We ran DFT (r2SCAN) on Bi2MgTiO6 (R3) and found that its electron polaron level depth (E<sub>CBM</sub> − ε<sub>pol</sub>) is 1.29 eV, its energy gain on self-trapping of an excess electron is 0.47 eV and its E<sub>ST</sub> (electron localised on a metal or metalloid) is 0.47 eV.